Simulation summary

When the Ga₀.₈₇₅Al₀.₁₂₅As/AlAs interface, (001) orientation, at the in-plane lattice constant of GaAs is calculated with HSE06 + SOC, the hole barrier from Ga0.875Al0.125As into AlAs is 0.514 eV, the calculated energy gap of Ga0.875Al0.125As is 1.44 eV and the calculated energy gap of AlAs is 1.97 eV.

We ran a dielectric-dependent hybrid + SOC on AgNbO3/PbHf0.75Ge0.25O3 on PbHf0.75Ge0.25O3(001) and found that its hole barrier from AgNbO₃ into PbHf₀.₇₅Ge₀.₂₅O₃ is 0.0416 eV, its calculated energy gap of AgNbO₃ is 2.20 eV and its calculated energy gap of PbHf₀.₇₅Ge₀.₂₅O₃ is 3.19 eV.

When β-Al1.5Ga0.5O3/β-Al1.25In0.25Ga0.5O3 on β-Al1.25In0.25Ga0.5O3(010) is calculated with a dielectric-dependent hybrid + SOC (remark: this method failed a lab check: barrier for holes), the hole barrier from β-Al₁.₅Ga₀.₅O₃ into β-Al₁.₂₅In₀.₂₅Ga₀.₅O₃ is 0.003 eV.

We ran HSE06 + SOC on the CdS₀.₃₇₅Se₀.₅₆₂₅Te₀.₀₆₂₅/GaSb interface, (110) orientation, at the in-plane lattice constant of GaSb and found that its hole barrier from CdS₀.₃₇₅Se₀.₅₆₂₅Te₀.₀₆₂₅ into GaSb is -1.464 eV, its calculated energy gap of CdS₀.₃₇₅Se₀.₅₆₂₅Te₀.₀₆₂₅ is 1.384 eV and its calculated energy gap of GaSb is 0.593 eV.